DFT results

Os(0001) on CaO(001) (rock salt structure) was studied in r2SCAN+rVV10 with HSE06 band edges, where its ΦBn equals 2.77 eV.